Compound & Symmetry & Theory & Result \\
\hline
LaGdZn$_6$Si$_3$ & No. 174 & DFT (r2SCAN) & energy above hull 3 meV/atom; cohesive energy 3.25 eV/atom; states at Fermi level 0.12 per eV per atom; unenhanced Sommerfeld coefficient 3.2 mJ/(mol K²); density 6.50 g/cm³ \\
Mg6Rh5Ag & Cmmm & DFT (r2SCAN) & energy above hull 0.0 meV/atom; cohesive energy 3.82 eV/atom; states at Fermi level 0.39 per eV per atom; unenhanced Sommerfeld coefficient 11.0 mJ/(mol K²); density 7.02 g/cm³ \\
Ca$_4$Au$_3$Sb & No. 139 & DFT (r2SCAN) & energy above hull 60 meV/atom; cohesive energy 3.55 eV/atom; states at Fermi level 0.44 per eV per atom; unenhanced Sommerfeld coefficient 8.40 mJ/(mol K²); density 7.31 g/cm³; formation energy with spin-orbit coupling -0.901 eV/atom \\
Mg$_3$PtAl$_3$Ge$_2$ & No. 189 & DFT (r2SCAN) & energy above hull 6 meV/atom; cohesive energy 3.76 eV/atom; states at Fermi level 0.18 per eV per atom; unenhanced Sommerfeld coefficient 3.87 mJ/(mol K²); density 5.21 g/cm³; formation energy with spin-orbit coupling -0.499 eV/atom \\
Ru$_2$Rh$_3$Pt$_4$ & No. 12 & DFT (r2SCAN) & energy above hull 11 meV/atom; cohesive energy 5.77 eV/atom; states at Fermi level 1.18 per eV per atom; unenhanced Sommerfeld coefficient 25.11 mJ/(mol K²); density 16.58 g/cm³; formation energy with spin-orbit coupling -0.030 eV/atom \\
CaYAl & No. 194 & DFT (r2SCAN) & energy above hull 36 meV/atom; cohesive energy 3.55 eV/atom; states at Fermi level 0.21 per eV per atom; unenhanced Sommerfeld coefficient 1.47 mJ/(mol K²); density 3.14 g/cm³ \\
Fe$_2$Ni$_8$Rh & No. 12 & DFT (r2SCAN) & energy above hull 29 meV/atom; cohesive energy 4.80 eV/atom; states at Fermi level 0.86 per eV per atom; unenhanced Sommerfeld coefficient 22.4 mJ/(mol K²); density 9.28 g/cm³ \\
CaCuSn & Pnma & DFT (r2SCAN) & energy above hull 7 meV/atom; cohesive energy 3.57 eV/atom; states at Fermi level 0.44 per eV per atom; unenhanced Sommerfeld coefficient 3.15 mJ/(mol K²); density 5.59 g/cm³; formation energy with spin-orbit coupling -0.495 eV/atom \\
TiTaNbMo & No. 44 & DFT (r2SCAN) & energy above hull 21 meV/atom; cohesive energy 6.26 eV/atom; states at Fermi level 1.03 per eV per atom; unenhanced Sommerfeld coefficient 9.76 mJ/(mol K²); density 10.17 g/cm³; formation energy with spin-orbit coupling -0.084 eV/atom \\
BaSr$_2$Zn$_9$ & No. 166 & DFT (r2SCAN) & energy above hull 72 meV/atom; cohesive energy 1.75 eV/atom; states at Fermi level 0.44 per eV per atom; unenhanced Sommerfeld coefficient 12.5 mJ/(mol K²); density 5.95 g/cm³ \\
Ni3Rh2Ga8 & Cmmm & DFT (r2SCAN) & energy above hull 79 meV/atom; cohesive energy 4.09 eV/atom; states at Fermi level 0.43 per eV per atom; unenhanced Sommerfeld coefficient 13.3 mJ/(mol K²); density 8.16 g/cm³ \\
Ba$_4$AgZn$_3$ & No. 25 & DFT (r2SCAN) & energy above hull 21 meV/atom; cohesive energy 2.12 eV/atom; states at Fermi level 0.94 per eV per atom; unenhanced Sommerfeld coefficient 17.68 mJ/(mol K²); density 4.99 g/cm³ \\
La3CoZn2 & Pnma & DFT (r2SCAN) & energy above hull 77 meV/atom; cohesive energy 3.41 eV/atom; states at Fermi level 0.90 per eV per atom; unenhanced Sommerfeld coefficient 12.72 mJ/(mol K²); density 6.46 g/cm³ \\
Y$_8$GeAs$_3$Se$_4$ & No. 166 & DFT (r2SCAN) & energy above hull 0.0 meV/atom; cohesive energy 5.38 eV/atom; states at Fermi level 0.30 per eV per atom; unenhanced Sommerfeld coefficient 11.4 mJ/(mol K²); density 5.61 g/cm³ \\
TaCrP & No. 62 & DFT (r2SCAN) & energy above hull 0.0 meV/atom; cohesive energy 5.63 eV/atom; states at Fermi level 0.38 per eV per atom; unenhanced Sommerfeld coefficient 2.67 mJ/(mol K²); density 10.86 g/cm³; formation energy with spin-orbit coupling -0.689 eV/atom \\
Ti3Zn2Al2 & Immm & DFT (r2SCAN) & energy above hull 46 meV/atom; cohesive energy 3.79 eV/atom; states at Fermi level 0.52 per eV per atom; unenhanced Sommerfeld coefficient 8.47 mJ/(mol K²); density 4.93 g/cm³ \\
Li$_2$Ba$_2$PtO$_6$ & No. 166 & DFT (r2SCAN) & energy above hull 54 meV/atom; cohesive energy 4.59 eV/atom; states at Fermi level 0.35 per eV per atom; unenhanced Sommerfeld coefficient 9.0 mJ/(mol K²); density 6.59 g/cm³; formation energy with spin-orbit coupling -1.886 eV/atom \\
Ta$_2$NbMo & No. 216 & DFT (r2SCAN) & energy above hull 66 meV/atom; cohesive energy 7.05 eV/atom; states at Fermi level 1.03 per eV per atom; unenhanced Sommerfeld coefficient 9.68 mJ/(mol K²); density 13.21 g/cm³; formation energy with spin-orbit coupling -0.054 eV/atom \\
MnCu$_5$Au$_4$ & No. 12 & DFT (r2SCAN) & energy above hull 38 meV/atom; cohesive energy 3.72 eV/atom; states at Fermi level 0.29 per eV per atom; unenhanced Sommerfeld coefficient 6.8 mJ/(mol K²); density 13.44 g/cm³; formation energy with spin-orbit coupling -0.096 eV/atom \\
CrMnCo$_2$ & No. 123 & DFT (r2SCAN) & energy above hull 140 meV/atom; cohesive energy 4.01 eV/atom; states at Fermi level 0.67 per eV per atom; unenhanced Sommerfeld coefficient 6.32 mJ/(mol K²); density 7.81 g/cm³ \\
Ba$_2$CuSn$_3$ & No. 69 & DFT (r2SCAN) & energy above hull 4 meV/atom; cohesive energy 3.58 eV/atom; states at Fermi level 0.20 per eV per atom; unenhanced Sommerfeld coefficient 2.76 mJ/(mol K²); density 5.86 g/cm³; formation energy with spin-orbit coupling -0.629 eV/atom \\
BaIr$_4$B$_4$ & No. 86 & DFT (r2SCAN) & energy above hull 39 meV/atom; cohesive energy 6.59 eV/atom; states at Fermi level 0.48 per eV per atom; unenhanced Sommerfeld coefficient 10.08 mJ/(mol K²); density 13.03 g/cm³; formation energy with spin-orbit coupling -0.433 eV/atom \\
TiRh$_6$Ir & No. 225 & DFT (r2SCAN) & energy above hull 0.0 meV/atom; cohesive energy 5.93 eV/atom; states at Fermi level 0.73 per eV per atom; unenhanced Sommerfeld coefficient 13.76 mJ/(mol K²); density 12.84 g/cm³; formation energy with spin-orbit coupling -0.377 eV/atom \\
Tl$_3$Mn$_2$VTe$_6$ & No. 12 & r2SCAN+rVV10 & energy above hull 12 meV/atom; cohesive energy 3.28 eV/atom; states at Fermi level 0.39 per eV per atom; unenhanced Sommerfeld coefficient 11.2 mJ/(mol K²); density 7.56 g/cm³; formation energy with spin-orbit coupling -0.427 eV/atom \\